DFT results

ordered W$_{0.5}$Mo$_{0.5}$N (R3)
functional: r²SCAN
cell volume (hexagonal axes): 360.2 Å³
number of atoms in the cell: 36

Fe2TeSe3 (Pm)
functional: r2SCAN+rVV10
volume of the unit cell: 104.9 Å³
number of formula units Z: 1

NaCm(SO$_{4}$)$_{2}$ (P-1)
functional: r²SCAN
volume of the unit cell (24 atoms): 304.1 Å³
volume per atom: 12.67 Å³

BiCsS$_{4}$Si (P2$_{1}$/c)
functional: r2SCAN+rVV10
cell volume V (Z = 4): 781.2 Å³
volume per atom: 27.90 Å³

cubic SrSnO3 (Pm-3m)
functional: PBEsol
conventional cell volume: 66.69 Å³
number of atoms in the cell: 5
volume per atom: 13.34 Å³

LaCmBr$_{6}$ (R3)
functional: r2SCAN+rVV10
conventional cell volume (hexagonal axes, 24 atoms): 906.2 Å³

AlNaO$_{6}$PbSn (R3)
functional: PBEsol
cell volume (hexagonal axes, 30 atoms): 354.5 Å³

Al$_{3}$GaN$_{6}$Y$_{2}$ (P3m1)
functional: PET-OMAD-S+D3(BJ) (machine-learned potential)
conventional cell volume: 122.4 Å³
number of formula units Z: 1
volume per atom: 10.20 Å³

ScPtGaSi (C2/m)
functional: r²SCAN
unit cell volume: 259.2 Å³
number of formula units Z: 4

Al$_{2}$As$_{4}$GaIn$_{7}$P$_{6}$ (C2)
functional: PET-OMAD-S (machine-learned potential)
unit-cell volume: 994.1 Å³
number of formula units Z: 2

YSc2AlN4 (Cm)
functional: r²SCAN
volume of the conventional unit cell (16 atoms): 186.0 Å³
volume per atom: 11.63 Å³

AsGa$_{4}$Sb$_{3}$ (Amm2)
functional: PET-MAD-S 1.6 (machine-learned potential)
conventional cell volume: 437.7 Å³
number of formula units Z: 2
volume per atom: 27.36 Å³

brownmillerite In$_{2}$O$_{5}$Sr$_{2}$
functional: r²SCAN
volume of the conventional unit cell (Z = 4): 561.6 Å³
volume per atom: 15.60 Å³

ordered Na$_{0.5}$Li$_{0.5}$GaTe$_{2}$ (I-4)
functional: SevenNet-l3i5 (machine-learned potential)
cell volume V: 531.7 Å³
number of atoms in the cell: 16

Sb$_{2}$Se$_{2}$SnTe$_{2}$ (R3m)
functional: rev-vdW-DF2
unit-cell volume (hexagonal axes): 624.3 Å³
number of formula units Z: 3
volume per atom: 29.73 Å³

Mo$_{3}$Nb (Fm-3m)
functional: HSE06
unit cell volume: 253.8 Å³
number of atoms in the cell: 16

Pt$_{3}$Ru (P4/mmm)
functional: r2SCAN+SOC
unit cell volume (4 atoms): 59.27 Å³

Cd$_{2}$InSn (P2$_{1}$/m)
functional: MACE-MPA-0 (machine-learned potential)
cell volume V (Z = 2): 208.0 Å³
volume per atom: 26.00 Å³

BiKO$_{2}$ (C2/c)
functional: r²SCAN
unit cell volume: 305.8 Å³
number of formula units Z: 4

Heusler InNi$_{2}$Ti
functional: HSE06
cell volume: 222.8 Å³
number of formula units Z: 4

LiNbRhTl (F-43m)
functional: PBEsol
unit-cell volume (16 atoms): 251.8 Å³

Cr$_{3}$Si$_{8}$V (P4/mmm)
functional: r²SCAN
unit cell volume: 142.1 Å³
number of atoms in the cell: 12

GeO$_{3}$Zn (Amm2)
functional: SOGGA
cell volume V (10 atoms): 142.2 Å³

SnC2N2Se2 (P-1)
functional: r2SCAN+rVV10
conventional cell volume (Z = 2): 294.1 Å³

La3Cu3Bi4 (I-43d)
functional: HSEsol
unit cell volume (40 atoms): 986.8 Å³
volume per atom: 24.67 Å³

Hg5Se2Te3 (I-4m2)
functional: r²SCAN
unit-cell volume: 663.6 Å³
number of formula units Z: 2

ordered KTa$_{0.5}$Nb$_{0.5}$O$_{3}$ (Fm-3m)
functional: PBE
unit cell volume: 520.8 Å³
number of atoms in the cell: 40

C49-Si$_{2}$Ti
functional: PBEsol
conventional cell volume (12 atoms): 166.9 Å³

Ca$_{3}$CuMgSe$_{5}$ (Imm2)
functional: PET-MAD-S 1.6 (machine-learned potential)
conventional cell volume (Z = 2): 468.7 Å³
volume per atom: 23.44 Å³

HfO$_{4}$Sn (Cmmm)
functional: PBE
unit-cell volume (12 atoms): 155.0 Å³

O$_{4}$PdW (P-1)
functional: r2SCAN+U
volume of the unit cell (12 atoms): 151.7 Å³

Ge3Si (P-6m2)
functional: PBEsol
volume of the unit cell: 177.3 Å³
number of formula units Z: 2